Compound, Space group, Case, Theory, Total (electronic + ionic) dielectric constant
orthorhombic PdO2 (palladium(IV) oxide), #58, -, r2SCAN, 23
tetragonal MgZnS2, #115, "biaxial ε∥ = +1%, (001) plane", PBEsol, 8
SrWON2, Pca21, -, r2SCAN, 38
orthorhombic LiAlTiO4, #74, -, HSEsol, 71
orthorhombic Bi3NF6, #57, -, r2SCAN, 26
cubic Cs2PoBr6, #225, -, r²SCAN and r²SCAN+rVV10, 7
triclinic Nd2Zr3O9, #2, -, r2SCAN, 31
hexagonal Sr4OBr6, #186, -, r²SCAN and r²SCAN+rVV10, 8
monoclinic Cs2Au2Se3, #15, -, r²SCAN and r²SCAN+rVV10, 8
orthorhombic CuSeO4 (copper(II) selenate), #62, -, r²SCAN and HSE06, 7
orthorhombic Na2PdSe2, #36, -, r2SCAN, 12
triclinic BaLa7Y7HfO24, #1, -, r2SCAN, 34